Simulation summary

At the PBE+U level, orthorhombic CuFe2S3 shows a modulus of elasticity in shear (isotropic) of 13.8 GPa, an effective isotropic Young modulus Y of 38.3 GPa, a ν (polycrystalline) of 0.393, an elastic stiffness coefficient c11 of 79.8 GPa, an elastic stiffness coefficient c12 of 42.2 GPa and an elastic stiffness coefficient c13 of 45.8 GPa.